DFT results

CF4 (Cmc21) (at 1 GPa) was studied in r2SCANh, where its calculated direct gap Eg,dir equals 11.63 eV.
Within DFT-r2SCAN, Sc₃TiGa₁₂ (P4/mmm, No. 123) is found to have a hyperbolic spectral bandwidth Δ(ħω) of 0.00 eV and a mean imaginary part of the interband dielectric function from 800 to 2500 nm of 31.
The (11-20) surface of Li2BaCaP2 (P-3m1) (4.4 Å film) was studied in DFT-PBEsol, where its E_vac − E_CBM equals 2.29 eV.
Within DFT-r2SCAN, Zn2GaAl (C2/m) (-2.4% biaxial strain in the (001) plane) is found to have a lattice parameter along the a axis of 8.883 angstrom, a unit-cell edge length b of 2.747 angstrom, a lattice parameter c of 5.025 angstrom, a ρ_calc of 6.295 g/cc, a mean NN distance of 2.685 angstrom and a minimum first-shell coordination distance d_min of Al of 2.677 angstrom.
Rb₂AgAuC₄ (P4̄m2, No. 115) (superlattice period 2 + 2) was studied in AK13, where its conduction-band effective mass equals 0.53 m_0.
a-Ta-Hf-Zr-Si-O (cation ratio Ta:Hf:Zr:Si = 59:18:18:5) was studied in r2SCAN+rVV10 (remark: a learned potential made the glass), where its density d equals 7.27 g/cc.
ErAgS₂ (I4₁md, No. 109) was studied in DFT-r2SCAN, where its average Bader volume of Ag equals 19.9 Å^3, its average Bader volume of Er equals 14.6 Å^3 and its average Bader volume of S equals 25.7 Å^3.
Within DFT-r2SCAN, Sr6PdAg5 (Cmmm) is found to have an average Bader volume of Sr of 21.0 Å^3, an average Bader volume of Pd of 37.3 Å^3 and an average Bader volume of Ag of 36.5 Å^3.